Compound & Symmetry & System & Theory & Cubic anharmonic force as a percentage of the harmonic force at classical thermal displacements & Percentage contribution of four-phonon processes to the scattering of heat-carrying phonons & Tunnelling contribution as a percentage of thermal conductivity \\
\hline
Ba2SiS4 & P21/m, #11 & at 300 K & r2SCAN+rVV10 & 18 & 10 & 8 \\
PtMgF6 & R-3, #148 & at 600 K & r2SCAN & 23 & 15 & 9 \\
SnGaON & Pca21, #29 & at 300 K & r2SCAN+rVV10 & 16 & 3 & 0.00 \\
chalcopyrite AlCuTe2 & - & at 600 K & r2SCAN+rVV10 & 29 & 28 & 3 \\